Calculated properties

| Formula | Symmetry | Case | Functional | Remark | Result |
|---|---|---|---|---|---|
| Pt(NO3)2 | P21/c | - | r2SCAN+rVV10 | - | calculated E_g^dir 2.37 eV; calculated fundamental gap including spin–orbit effects 2.20 eV |
| U2NpO6 | P-3m1 | - | r2SCAN+U | - | electron effective mass in the ab plane 3.1 m₀ |
| K2TiO3 | Cmcm | O vacancy, site 8e at 0.37 0 0 | r2SCAN with HSE06 band edges | further charges may be stable | number of unpaired electrons (q = +2) 0.00; number of unpaired electrons (q = +1) 1; number of unpaired electrons (q = 0) 0.00 |
| La2MgPdO6 | P21/c, monoclinic | - | DFT-r2SCAN | - | 5d-projected electron count per La site in the occupied bands 1.1; band center ε_5d − E_VBM of occupied La states -2.69 eV; 4f-projected electron count per La site in the occupied bands 0.2; band center ε_4f − E_VBM of occupied La states -1.79 eV; 4d-projected electron count per Pd site in the occupied bands 7.8; band center ε_4d − E_VBM of occupied Pd states -3.67 eV |
| SrCdAs2O7 | P-1, triclinic | - | DFT-r2SCAN | - | 2p-projected electron count per O site in the occupied bands 5.0; band center ε_2p − E_VBM of occupied O states -2.16 eV |
| Y4Mg5Sn6 | Cmc21, orthorhombic | - | DFT-r2SCAN | - | closest Mg–Sn contact distance 2.75 Å; distance between nearest tin atoms 2.86 Å; closest Y–Sn contact distance 3.12 Å |
| ordered In0.25Ga0.5Al0.25Sb0.5As0.5 | Cm, monoclinic | - | DFT-PBEsol | - | volume 27.0 Å³ per atom |
| Co2Al3 | I4/mmm, tetragonal | - | DFT-r2SCAN | - | volume dependence of the magnetic moment, ∂ln m/∂ln V 1.50; bulk modulus B 160 GPa |
| K2LiCoH6 | Pnnm, orthorhombic | - | the Bethe-Salpeter equation (on r2SCAN's bands) | - | lowest singlet exciton binding energy from the Bethe–Salpeter equation 2.427 eV; exciton singlet–triplet splitting 479.2 meV; oscillator strength of the first bright exciton along its strongest polarization direction 0.5 per nm³; total oscillator strength of the lowest bright exciton 0.16 per nm³; splitting between the lowest singlet and the first non-dark singlet 1736 meV; first bright exciton energy above S_1 1737 meV |
| poitevinite (CuSO4·H2O) | - | - | DFT-r2SCAN | - | net spin moment 0.00 μ_B/atom |
| HfTi2Nb | P4/mmm, tetragonal | - | DFT-r2SCAN | - | density of states at the Fermi energy 0.91 per eV per atom |
| Mg3Ga4Al4 | Immm, orthorhombic | - | DFT-r2SCAN | - | 4s-projected local density of states at the Fermi level per eV per gallium atom 0.070; 4p-projected local density of states at the Fermi level per eV per gallium atom 0.35; 3p-projected local density of states at the Fermi level per eV per aluminum atom 0.20 |
| Ba3Ga2TiO8 | P-3m1, trigonal | - | DFT-HSE06 | - | calculated E_g 4.29 eV |
| Ag2TeO3 | P21/c, monoclinic | (111) surface | DFT-r2SCAN | - | surface energy σ 0.37 J/m2 |
| Sr3Mg3Pt5TiO18 | C2, monoclinic | - | DFT-r2SCAN | - | net spin moment 0.00 μ_B/atom |
| ZnMnWO6 | P42nm, tetragonal | 600 K | r2SCAN+U | - | lattice thermal conductivity κ_L in the a direction 4.0 W/(m·K); κ_L along b 4.0 W/(m·K); lattice thermal conductivity along the c axis 3.2 W/(m·K) |